{"compound": "Rh", "space_group": "Fm-3m", "method": "LDA", "cell volume V (4 atoms) [Å³]": 52.89}
{"compound": "AgHg4", "space_group": "Im-3m, no. 229", "method": "r2SCAN", "unit cell volume [Å³]": 273.6, "number of atoms in the cell": 10}
{"compound": "Zr2Sn", "space_group": "I4/mcm", "method": "r2SCAN", "unit cell volume [Å³]": 274.9, "number of formula units Z": 4}
{"compound": "CaAg2Sn2", "space_group": "I4/mmm", "method": "PBEsol", "conventional cell volume [Å³]": 237.5, "number of formula units Z": 2, "volume per atom [Å³]": 23.75}
{"compound": "MgCoB", "space_group": "P4/nmm", "method": "PBEsol", "volume of the unit cell (6 atoms) [Å³]": 68.58}
{"compound": "Ac2IrHg", "space_group": "R3m, no. 160", "method": "r2SCAN", "conventional cell volume (hexagonal axes, Z = 3) [Å³]": 392.9}
{"compound": "Co4Si", "space_group": "I4/m", "method": "PBEsol", "unit cell volume [Å³]": 102.9, "number of formula units Z": 2}
{"compound": "YNiAl2", "space_group": "Cmcm", "method": "MACE-MPA-0 (a learned potential that was trained on PBE), at its own relaxed structure and not DFT's", "unit cell volume (Z = 4) [Å³]": 285.4}